Simulation summary

Formula; Symmetry; Case; Functional; Maximum distance from Rb to its first-shell neighbors [Å]; Dilatation ΔV/V [%]
orthorhombic RbCa2Cl5; Immm; at 3 gigapascals; r2SCAN; 3.436; -8.366